Simulation summary

Formula & Space group & Case & Method & Surface ionization potential [eV] \\
\hline
Ga7Te10(11-20) & R32 & terminated by 2 Te over 2 Ga and Te, from the bulk band edges & hybrid DFT (HSE06) & 5.63 \\
Cu4NiSi2S7 & P1 & (1-21) surface, ending in 5 S (out of 7 S) over Cu4NiSi2, from the bulk band edges & DFT (r2SCAN) & 5.32 \\
CaAgPO4 & Cmcm & (111) surface & DFT (r2SCAN) & 5.13 \\
Ba4Ga2O7(010) & P2_1/c & terminated by Ba over Ba2O, from the bulk band edges & hybrid DFT (HSE06) & 4.58 \\
MnSn4Te5(100) & I4 & terminated by Sn over Te, from the bulk band edges & r2SCAN+rVV10 & 4.28 \\
AgHg2BS4(100) & Pmn2_1 & terminated by AgBS2 over S, from the bulk band edges & DFT (r2SCAN) & 5.93 \\
Ba2MgMoO6(100) & Fm-3m & terminated by half a plane of Ba over O, from the bulk band edges & hybrid DFT (HSE06) & 4.94 \\
Sr6HfO8(210) & Fm-3m & terminated by O over Sr2HfO2, from the bulk band edges & hybrid DFT (HSE06) & 5.55 \\
hexagonal InN(10-10) & - & - & DFT (r2SCAN) & 5.23 \\
ScCrN2(10-11) & R-3m & terminated by half a plane of N over half a plane of Cr, half a plane of N and Sc, from the bulk band edges & hybrid DFT (HSE06) & 5.48 \\
NaFeMo2O8(100) & C2/c & terminated by O over MoO and O, from the bulk band edges & r2SCAN+U & 9.69 \\
BaSrSn(001) & Pnma & terminated by Ba over Sn, from the bulk band edges & DFT (r2SCAN) & 2.22 \\